compound, symmetry, case, method, result
YPdAl2, Cmcm, "(010) surface, ending in Y over 2 Al", r2SCAN, work function 2.94 eV
rhombohedral Sr3Sc(BO3)3, R-3, -, r2SCAN, strongest infrared line 1196 cm-1; strongest infrared line's intensity 3781 km/mol; total infrared intensity 12958 km/mol; highest polar longitudinal frequency 1350 cm-1